Task: estimate the DFT-r2SCAN result for ordered Ti$_2$Te$_{2.5}$S$_{0.5}$ (C2/m).
Answer: E_above_hull 78 meV/atom, energy of cohesion 4.24 eV atom⁻¹, electronic DOS g(E$_F$) 0.39 per eV per atom, bare electronic specific heat coefficient γ 4.65 mJ/(mol K²), crystal density 6.07 g/cm^3 and formation enthalpy with spin-orbit coupling -0.929 eV atom⁻¹